* BaPd2Al (P63/mmc): r2SCAN meta-GGA electronic DOS at the Fermi energy 0.46 per eV per atom